Calculated properties

r2SCAN predicts that CaLa2MgIr (P4/mmm) has a states at the Fermi level of 0.55 per eV per atom.